Compound	Space group	Functional	Result
Ca2AsPS6	R3	rVV10	unit-cell volume (hexagonal axes) 733.6 Å³; number of formula units Z 3
NiAl2ZrN4	Pm	r²SCAN	unit-cell volume 856.0 Å³; number of formula units Z 10; volume per atom 10.70 Å³